Computed values

HISS run on Nb2Pt3 [C2/m] finished: electronic DOS in a window of about ±0.4 eV centered on the Fermi energy = 0.444 states/eV per atom
r2SCAN+rVV10 run on C12H8Br2CoN4 [P-1] finished: electron DOS mass mde = 11 m₀, effective density of states in the conduction band at 300 K = 9.8e+20 cm⁻³, energy of the next same-spin conduction band above the lowest conduction band = 0.28 eV, energy separation to the opposite-spin conduction band minimum = 0.04 eV, hole effective mass mp* = 2.1 m₀, density of states effective mass of holes = 3.3 m₀
r2SCAN+rVV10 run on KMgAsI₆ [P312] finished: unsigned quadrupole coupling constant (QCC) of Mg = 0.057 MHz, highest zero-field quadrupole resonance frequency of the Mg nuclei = 0.017 MHz, electric field gradient Vzz at As = 0.008 ×10²¹ V/m², quadrupole asymmetry parameter for arsenic = 0.00, unsigned quadrupole coupling constant (QCC) of As = 0.058 MHz, highest zero-field quadrupole resonance frequency of the As nuclei = 0.029 MHz
GGA-PBEsol run on W2TiVO8 [P2/m], neutral O vacancy (next to 2 V and 1 W), 24-atom cell (remark: not the ground state) finished: electronic DOS in a window of about ±0.4 eV centered on the Fermi energy = 0.525 states/eV per atom, spin polarization around the Fermi energy = 4.25 %, total spin magnetic moment of the cell = 3.462 Bohr magnetons, largest on-site spin moment = 1.227 Bohr magnetons
r²SCAN run on Y₂MgPdO₆ [R3̄] finished: effective mass of conduction electrons within the a–b plane = 5.0 m₀, effective electron mass in the c direction = 1.9 m₀
r²SCAN run on TlRh(CO₃)₂ [R3̄] finished: electric field gradient Vzz at Tl = -15.1 ×10²¹ V/m², quadrupole asymmetry parameter for thallium = 0.00, electric field gradient Vzz at Rh = -0.52 ×10²¹ V/m², quadrupole asymmetry parameter for rhodium = 0.00, electric field gradient Vzz at C = 2.62 ×10²¹ V/m², quadrupole asymmetry parameter for carbon = 0.00
optB86b-vdW run on Cu₂GeSb₂S₆ [P4̄2c] finished: cell volume per atom = 24 Å^3/atom
r2SCAN+rVV10 run on C₃₀H₂₄CoN₈O₁₀ [P1̄] finished: in-plane hole effective mass m*h,∥ = 12 m₀, VB1–VB2 splitting in the spin channel of the VBM = 1.08 eV
r²SCAN run on ScAsS [P2₁/m] finished: magnetization M = 0.0 Bohr magnetons per atom
r2SCAN and r2SCAN+rVV10 run on KHo₂CuSe₄ [Cmcm] finished: static εr = 15
r2SCAN+rVV10 run on LiZnIn₂Br₅ [Cmc2₁] finished: unsigned quadrupole coupling constant (QCC) of Zn = 7.42 MHz, highest zero-field quadrupole resonance frequency of the Zn nuclei = 2.18 MHz
LC-ωPBE run on AsSeI [P21/c], on the r2SCAN+rVV10 structure finished: calculated smallest valence-to-conduction band separation at the same k-point = 6.62 eV
r²SCAN run on δ-AuSn, (101̄1) surface plane, terminated by Sn over Au finished: work function = 4.4 eV
r²SCAN run on Li₅TaO₅ [C2/m] finished: cohesive energy per atom with spin-orbit coupling (SOC) = 5.22 eV/atom
r2SCAN+U run on FeAl2SnO6 [P1] finished: C44 = 60.2 GPa, C55 = 89.8 GPa, C66 = 114 GPa, C14 = 10.1 GPa, C15 = 10.3 GPa, C16 = 1.1 GPa
r²SCAN run on Ca₃RhAg [Fmmm] finished: ħω_p = 3.56 eV, Fermi velocity vF (rms) = 5.15 ×10⁵ m/s, figure of merit ρ0λ = 21.3 ×10⁻¹⁶ Ω m², ωp,min = 3.31 eV, ωp,max = 3.95 eV, ρλ product along the best axis = 17.6 ×10⁻¹⁶ Ω m²